DFT results

1. ordered Sr0.5Ca1.5GeO4 [No. 6]: DFT (r2SCAN) calculated energy band gap 3.33 eV
2. Ag2F5 [No. 15]: DFT (r2SCAN) visible light transmittance of a 10 nm film 68 %, hyperbolic window width 0.00 eV, average interband contribution to Im(ε) in the 800–2500 nm range 12
3. RuAgF6 [No. 163]: DFT (PBEsol) calculated energy band gap 0.68 eV
4. BiSbF6 [No. 38]: DFT (PBEsol) average volume per atom 13.7 Å3/atom
5. ordered SrTe0.5Se0.25S0.25 [No. 10]: r2SCAN+rVV10 principal component of the electric field gradient at the selenium site -2.73 ×10²¹ V/m², asymmetry parameter η of the Se EFG tensor 0.35, principal component of the electric field gradient at the sulfur site -1.11 ×10²¹ V/m², asymmetry parameter η of the S EFG tensor 0.38, size of the S NMR quadrupolar coupling CQ 1.86 MHz, highest-frequency S NQR line 0.950 MHz
6. CaAgTeCl [R-3m]: rVV10 minimum optical phonon frequency ω_min at the Γ point (imaginary modes negative) 36.04 cm⁻¹
7. YCmZr2O7 [No. 74]: r2SCAN shifted to the HSE06 gap refractive index extrapolated to infinite wavelength 2.03, high-frequency dielectric constant 4.13, real part of the complex refractive index at 589 nm 2.07, zero-frequency electronic birefringence Δn(0) 0.004, birefringence at 589 nm 0.004, reciprocal dispersive power 41
8. Ce3CuSiS7 [No. 173], at a temperature of 300 K: DFT (r2SCAN) frequency below which phonons contribute 50% of κL 37 cm⁻¹, frequency below which phonons contribute 90% of κL 95 cm⁻¹
9. P-6m2 ZrTe(11-20) on P-421m BaTe3(100): r2SCAN+rVV10 with HSE06 band edges (remark: this method failed a lab check: a barrier's change between two metals on one substrate) n-SBH 0.45 eV, p-SBH 0.93 eV
10. C8H6Se2 [P21/c]: evGW@r2SCAN calculated direct band gap 4.640 eV
11. TlTbTe2 [No. 166]: hybrid DFT (HSE06) thermopower of the undoped material at 600 K assuming DOS-proportional scattering 758 μV K⁻¹, thermopower of the undoped material at 900 K assuming DOS-proportional scattering 501 μV K⁻¹
12. La3PtIn [C2/m]: DFT (r2SCAN) mean Bader basin volume V_Bader of La 28.3 Å3, mean Bader basin volume V_Bader of Pt 34.8 Å3, mean Bader basin volume V_Bader of In 42.1 Å3